DFT results

| crystal | space group | system | functional | VBM depth below vacuum [eV] |
|---|---|---|---|---|
| K2NaMoF6 | Fm-3m | (210) surface, ending in half a plane of K2F2 over NaMoF4, from the bulk band edges | hybrid DFT (HSE06) | 4.01 |